- ordered Ge₀.₅Si₀.₅O₂ [I4̄, tetragonal]: G0W0 with the Bethe-Salpeter equation (from r2SCAN) calculated G0W0+BSE optical gap 7.32 eV, G0W0-BSE energy of the first direct exciton 7.40 eV, calculated binding energy of the exciton associated with the optical gap 1.31 eV
- SrTe₂ [I4/mcm, tetragonal]: G0W0 with the Bethe-Salpeter equation (from r2SCAN) (remark: estimated for the indirect exciton, with the direct one at 2.21 eV) calculated G0W0+BSE optical gap 1.13 eV